First-principles data

With B1WC, we obtain for Mn substituting for Sc in ScIn2AlO6 [C2/m] (1 in 4) a calculated widest gap near the Fermi level of 2.331 eV, a calculated gap between filled and empty levels of 2.331 eV, a net spin moment of the cell of 4 μB and a largest spin moment on one atom of 3.703 μB.
Calculations on RbK3Zn2As2H2 [Pm] (-3.6% strain along [001], no Poisson relaxation) with r2SCAN yield a mean distance to the nearest neighbour of 2.320 Å, a shortest distance from As to its first shell of neighbours of 2.408 Å and a longest distance from As to its first shell of neighbours of 2.409 Å.
Calculations on AuIn [Pnma] (uniaxial strain ∥ [100]: +3.6%) with PBEsol+D3(BJ) yield a density of states within about 0.2 eV of the Fermi level of 0.317 states/eV per atom.
With r2SCAN, we obtain for MgHf2CoIr2Al2 [P-4m2] a states at Fermi level with spin-orbit coupling of 0.37 per eV per atom and a cohesive energy with spin-orbit coupling of 5.55 eV/atom.
Calculations on Ni3Cu [Pm-3m] (at a temperature of 600 K) with r2SCAN yield a cubic forces at classical thermal displacements percent of harmonic of 22, a four phonon percent of heat carrying phonons scattering of 24 and a tunnelling percent of conductivity of 3.
With HSE06, we obtain for the hafnium–vacancy complex (Hf_In–V_In) in IGZO [P2/m] (alloy in an ordered configuration) (remark: Hf_In–v_In can rearrange into a lower defect; shallow levels aren't counted) a lowest stable charge of -2 e.
With HSE06+SOC, we obtain for n-type conduction in AgCd2InS4 [I-42m] a highest power factor over relaxation time (300 K) of 1.6 ×10¹⁰ W/(m K² s), a highest power factor over relaxation time (600 K) of 4.5 ×10¹⁰ W/(m K² s) and a highest power factor over relaxation time (900 K) of 8.1 ×10¹⁰ W/(m K² s).
Calculations on In0.3125Al0.6875As0.625P0.375/Ge on Ge(110) with HSE06+SOC yield a hole barrier from the first layer into the second of -1.051 eV, a calculated first layer's gap of 1.827 eV and a calculated second layer's gap of 0.716 eV.
Calculations on oxygen substituting for phosphorus in germanium diphosphide [Pbam] (site multiplicity 4, Wyckoff letter h, frac. coords 0.05 0.9 0.5) with r2SCAN+rVV10 with HSE06 band edges (remark: further charges may be stable) yield a zero phonon line (hole capture at charge -1) of 0.88 eV, a relaxation energy (hole capture at charge -1) of 0.22 eV, a mean phonon energy (hole capture at charge -1) of 29 meV, a lower bound on the Huang Rhys factor (hole capture at charge -1) of 7.7, a classical barrier to nonradiative capture (hole capture at charge -1) of 0.48 eV and an emission peak if radiative (hole capture at charge -1) of 0.65 eV.
Calculations on 6H-silicon carbide with GW (G0W0 from HSE06) yield a calculated smallest direct gap of 4.428 eV. In the lab, SiC (3C, F-43m) shows a smallest direct gap of 5.8 eV (X5v-X1c critical point transition, assigned with band calculation, reflectivity).
Calculations on InRhTeO6 [P-31c] with r2SCAN shifted to the HSE06 gap yield a refractive index at long wavelengths of 2.19, an electronic permittivity of 4.79, a refractive index at 589 nm of 2.27, a birefringence at long wavelengths of 0.201, a birefringence at 589 nm of 0.238 and an onset of direct absorption at 1 per μm of 3.12 eV.
Calculations on Sr2CePaN4 [P2/m] with HSE06 yield a calculated band gap of 0.30 eV.
Calculations on BaZnO2 [P3121] with r2SCAN (remark: signs depend on the cell's orientation) yield a second-harmonic coefficient (d11) of 4.69 pm/V.
With r2SCAN, we obtain for the (100) Mg2Rh5GeB2 surface [P4/mbm] (Rh-terminated, with Mg beneath) a tensile surface stress averaged over directions of 2.1 N/m.
With r2SCAN, we obtain for Y10RuGa3 [P6_3/mmc] a plasma frequency of 1.41 eV, a rms Fermi velocity of 1.50 ×10⁵ m/s, a resistivity times mean free path of 41.1 ×10⁻¹⁶ Ω m², a lowest plasma frequency of 1.29 eV, a highest plasma frequency of 1.47 eV and a resistivity times mean free path along best axis of 38.5 ×10⁻¹⁶ Ω m².
Calculations on Mg2InSbN4 [Pc] with r2SCAN yield an energy of formation of -0.44 eV/atom.